Calculated properties

- Cr3InTe8V (R3m): HSE theoretical band gap 0.00 eV
- ordered Mg0.5Zn4.5Ag (R-3m): r²SCAN ratio of absorption cross-section to particle volume for a small sphere suspended in water at wavelengths of 400 to 700 nm 7.8 μm²/μm³, ratio of absorption cross-section to particle volume for a small sphere suspended in water at wavelengths of 700 to 1350 nm 2.3 μm²/μm³
- CoCrP (Pnma), (001) face, 9.9 Å film: GGA-PBEsol electron work function 4.40 eV
- Ir5Sb5Ta4 (I-4): r²SCAN largest component of the Pockels tensor 0.54 pm/V, largest EO figure of merit n³r 34.7 pm/V, largest electro-optic n³r normalised to the permittivity along the field 1.57 pm/V